Computed values

According to PET-OMAD-S (machine-learned potential), pyrite-type magnesium ditelluride (MgTe2) (Pa-3, cubic) has a lowest q = 0 optical phonon frequency ν_opt (minus sign if imaginary) of 51.14 cm-1, a mean coefficient of linear thermal expansion at T = 300 K of 15.36 ppm/°C, a mode-averaged Grüneisen parameter at T = 300 K of 1.351, a CP(T = 300 K) of 73.08 J/(mol K) and an entropy S at T = 298.15 K of 122.61 J/(mol K).
At the a learned potential, harmonic, at constant volume, on a structure that the potential relaxed and DFT didn't level, B4O5S (P1, triclinic) shows a harmonic phonon heat capacity at 298 K calculated with a machine-learned potential of 131 J/(mol K).